DFT results

* Ruddlesden–Popper Cs3Pb2Br7: r2SCAN+rVV10 conduction-band density-of-states effective mass 0.85 mₑ, conduction-band effective DOS at 300 K 2e+19 cm^-3, splitting between the lowest and second-lowest conduction bands 0.00 eV, mh 0.33 mₑ, valence-band density-of-states effective mass 0.72 mₑ, effective density of states in the valence band at 300 K 1.5e+19 cm^-3
* Sr2GeSe2S2 in #40: r2SCAN+rVV10 conduction-band density-of-states effective mass 0.54 mₑ, conduction-band effective DOS at 300 K 1e+19 cm^-3, splitting between the lowest and second-lowest conduction bands 0.61 eV, mh 1.6 mₑ, valence-band density-of-states effective mass 3.2 mₑ, effective density of states in the valence band at 300 K 1.5e+20 cm^-3
* RbPuSnSe3 in #11: r2SCAN+rVV10 conduction-band density-of-states effective mass 5.7 mₑ, conduction-band effective DOS at 300 K 3.4e+20 cm^-3, energy separation to the next conduction band of the same spin 0.00 eV, exchange splitting between the conduction band minima of the two spin channels 0.12 eV, mh 1.2 mₑ, valence-band density-of-states effective mass 2.1 mₑ
* GdHBrCl in #187: r2SCAN+rVV10 conduction-band density-of-states effective mass 18 mₑ, conduction-band effective DOS at 300 K 2e+21 cm^-3, energy separation to the next conduction band of the same spin 0.00 eV, mh 3.0 mₑ, valence-band density-of-states effective mass 5.1 mₑ, effective density of states in the valence band at 300 K 2.9e+20 cm^-3
* Rb2AgPBr6 in #225: r2SCAN+rVV10 conduction-band density-of-states effective mass 0.64 mₑ, conduction-band effective DOS at 300 K 1.3e+19 cm^-3, splitting between the lowest and second-lowest conduction bands 2.45 eV, mh 0.33 mₑ, valence-band density-of-states effective mass 0.93 mₑ, effective density of states in the valence band at 300 K 2.3e+19 cm^-3
* Na3Mg(CO3)(PO4) in #11: r2SCAN meta-GGA conduction-band density-of-states effective mass 0.61 mₑ, conduction-band effective DOS at 300 K 1.2e+19 cm^-3, splitting between the lowest and second-lowest conduction bands 0.96 eV, mh 11 mₑ, valence-band density-of-states effective mass 14 mₑ, effective density of states in the valence band at 300 K 1.3e+21 cm^-3
* Rb2NaIrH6 in #225: r2SCAN meta-GGA conduction-band density-of-states effective mass 1.2 mₑ, conduction-band effective DOS at 300 K 3.1e+19 cm^-3, splitting between the lowest and second-lowest conduction bands 2.89 eV, mh 49 mₑ, valence-band density-of-states effective mass 48 mₑ, effective density of states in the valence band at 300 K 8.4e+21 cm^-3
* BaAgCuSe2 in #67: r2SCAN+rVV10 conduction-band density-of-states effective mass 1.1 mₑ, conduction-band effective DOS at 300 K 3e+19 cm^-3, splitting between the lowest and second-lowest conduction bands 0.15 eV, mh 0.62 mₑ, valence-band density-of-states effective mass 0.69 mₑ, effective density of states in the valence band at 300 K 1.4e+19 cm^-3
* LiPaTiO5 in #15: r2SCAN meta-GGA conduction-band density-of-states effective mass 12 mₑ, conduction-band effective DOS at 300 K 1e+21 cm^-3, splitting between the lowest and second-lowest conduction bands 0.00 eV, mh 4.6 mₑ, valence-band density-of-states effective mass 8.4 mₑ, effective density of states in the valence band at 300 K 6.1e+20 cm^-3
* RbLiAl2Cl8 in #148: r2SCAN+rVV10 conduction-band density-of-states effective mass 0.44 mₑ, conduction-band effective DOS at 300 K 7.3e+18 cm^-3, splitting between the lowest and second-lowest conduction bands 1.05 eV, mh 8.7 mₑ, valence-band density-of-states effective mass 19 mₑ, effective density of states in the valence band at 300 K 2.1e+21 cm^-3
* Hg2NBr in P63/mmc: r2SCAN+rVV10 conduction-band density-of-states effective mass 0.29 mₑ, conduction-band effective DOS at 300 K 3.9e+18 cm^-3, splitting between the lowest and second-lowest conduction bands 1.60 eV, mh 0.95 mₑ, valence-band density-of-states effective mass 2.5 mₑ, effective density of states in the valence band at 300 K 1e+20 cm^-3
* Rb2HfBr4Cl2 in C2/m: r2SCAN+rVV10 conduction-band density-of-states effective mass 3.8 mₑ, conduction-band effective DOS at 300 K 1.9e+20 cm^-3, splitting between the lowest and second-lowest conduction bands 0.11 eV, mh 1.3 mₑ, valence-band density-of-states effective mass 2.7 mₑ, effective density of states in the valence band at 300 K 1.1e+20 cm^-3
* Gd(TeO3)Br in #62: r2SCAN meta-GGA conduction-band density-of-states effective mass 9.1 mₑ, conduction-band effective DOS at 300 K 6.9e+20 cm^-3, energy separation to the next conduction band of the same spin 0.00 eV, mh 6.6 mₑ, valence-band density-of-states effective mass 16 mₑ, effective density of states in the valence band at 300 K 1.6e+21 cm^-3
* Rb3Na2PbF9 in #164: r2SCAN meta-GGA conduction-band density-of-states effective mass 1.5 mₑ, conduction-band effective DOS at 300 K 4.6e+19 cm^-3, splitting between the lowest and second-lowest conduction bands 4.84 eV, mh 8.3 mₑ, valence-band density-of-states effective mass 18 mₑ, effective density of states in the valence band at 300 K 1.9e+21 cm^-3
* K3CuZn2F9 in C2/m: r2SCAN meta-GGA conduction-band density-of-states effective mass 6.9 mₑ, conduction-band effective DOS at 300 K 4.6e+20 cm^-3, energy separation to the next conduction band of the same spin 2.67 eV, mh 2.9 mₑ, valence-band density-of-states effective mass 4.5 mₑ, effective density of states in the valence band at 300 K 2.4e+20 cm^-3
* cubic Cr3B7O13Cl: r2SCAN+U conduction-band density-of-states effective mass 21 mₑ, conduction-band effective DOS at 300 K 2.4e+21 cm^-3, energy separation to the next conduction band of the same spin 0.00 eV, mh 34 mₑ, valence-band density-of-states effective mass 33 mₑ, effective density of states in the valence band at 300 K 4.7e+21 cm^-3